Calculated properties

cubic CsPbBr3 in Pm-3m was studied in PBEsol, where its effective mass of electrons equals 0.19 m₀.
wakefieldite (YVO4) ((100)-plane biaxial strain: +2%) was studied in SCAN, where its effective mass of electrons equals 1.18 m₀.
Fe3 Mo1 O12 Sr4 in P4/mmm was studied in r2SCAN+U, where its effective mass of electrons equals 0.96 m₀.
Ge1 K2 Mg1 Se4 in I-42m was studied in SCAN, where its effective mass of electrons equals 0.60 m₀.
Within LDA, B2 Ba1 Ge1 O6 in R-3 is found to have an effective mass of electrons of 1.22 m₀.
As1 K1 Na2 S4 in I-42m was studied in r2SCAN+rVV10, where its effective mass of electrons equals 0.76 m₀.
Within PBEsol, As1 Mg4 P7 Sr1 in P1 is found to have an effective mass of electrons of 0.36 m₀.
B1 Cu1 S1 Se1 in Cc was studied in r2SCAN, where its effective mass of electrons equals 0.45 m₀.
Within r2SCAN+rVV10, C9H20Br4ClN in I-4 is found to have an effective mass of electrons of 1.10 m₀.
Na2 O3 S1 in P-3 was studied in r2SCAN, where its effective mass of electrons equals 1.50 m₀.
Within r2SCAN+rVV10, As2 Ge2 Se5 in P-3m1 is found to have an effective mass of electrons of 0.18 m₀.
C4H5N2O3P in P2_1/c (under 1 GPa) was studied in r2SCAN, where its effective mass of electrons equals 2.48 m₀.